Computed values

Zr3C2N [P6_322, hexagonal]
functional: PBEsol
cell volume V (Z = 2): 148.9 Å³

Pb4(BO3)2(SO4) [P21/c]
functional: HSE06
unit cell volume: 1023 Å³
number of atoms in the cell: 68